Simulation summary

Ca5Y3Mn3Ti5O24 (P1, triclinic) | r2SCAN+U | energy above hull 15 meV/atom | density 4.64 g/cm³
VMoO5 (P4/n, tetragonal), molybdenum–vanadium anti-site defect pair, charge: 0 | r2SCAN+U+rVV10 | energy to exchange two nearby atoms 0.24 eV
Hf3Rh (P4/mmm, tetragonal) | DFT-r2SCAN | states at the Fermi level 0.94 per eV per atom
λ-LaBO3, at 600 K | DFT-r2SCAN | median free path (heat carriers) 7.1 nm | median speed (heat carriers) 2.8 km/s | median lifetime (heat carriers) 2.4 ps
Fe2Ni5Al (I4/mmm) | DFT-r2SCAN | unscreened plasma energy of free electrons 5.12 eV | least unscreened plasma energy over polarisations 4.68 eV | lowest plasmon 12.80 eV | plasmonic quality −ε1/ε2 at 633 nm 0.26 | sunlight absorbed by an opaque piece 34 % | daylight through a 10 nm film 19 %
Y2RuGa8 (P4/mmm, tetragonal) | DFT-r2SCAN | shear modulus 53.7 GPa | Young's modulus 133 GPa | Poisson ratio 0.24 | density 6.86 g/cm³ | hydrostatic bulk modulus 86.1 GPa | universal anisotropy index 0.12
LuWO4 (P2/c) | r2SCAN+U | shear modulus 75 GPa | Young's modulus 198 GPa
Sr4RhAg2 (C2/m, monoclinic) | DFT-r2SCAN | colour CIELAB (L*) 79 | colour CIELAB (a*) 3 | colour CIELAB (b*) 4 | colour CIELAB (C*) 5
Rh2AuZn3 (Cmmm, orthorhombic) | DFT-r2SCAN | elastic constant (C44) 94.2 GPa | elastic constant (C55) 98.0 GPa | elastic constant (C66) 60.8 GPa
F-43m CdSe(110) on Pnma Sr3GeO(100) | r2SCAN+rVV10 | work of separation 1.41 J/m² | shortest distance across 2.51 Å | interface dipole 2.91 eV
MnGa3O6 (C2/c, monoclinic) | r2SCAN+U | largest atomic moment 3.89 μB | magnetisation 0.00 T | lead of parallel spins over the best other order -4 meV per magnetic atom
InP (F-43m, cubic), In-vacancy-assisted migration of In-site Hf, zinc-blende, -2 charge state | DFT-HSE06 | migration barrier (in all three dimensions) 1.67 eV | top of the highest hop in which the guest moves 1.08 eV
Y4IrAu3 (P4/mmm, tetragonal), 193Ir Mössbauer parameters | DFT-r2SCAN | isomer shift against Ir metal (Ir) 1.55 mm/s
RbK2LaBr6 (R3, rhombohedral), -0.5% biaxial strain in the (0001) plane | N12-SX | calculated smallest direct gap 5.925 eV
CdCl2 (0001) [R-3m]/CaZn2P2 (0001) [P-3m1] interface | r2SCAN+rVV10 | work of separation 0.317 J/m² | shortest distance across 2.82 Å | interface dipole -0.425 eV
Nb3V3Rh2 (R32, rhombohedral) | DFT-r2SCAN | interband ε2 (0.5 eV) 113 | interband ε2 (0.75 eV) 87 | interband ε2 (1 eV) 60 | interband ε2 (1.25 eV) 56 | interband ε2 (1.5 eV) 56 | interband ε2 (2 eV) 42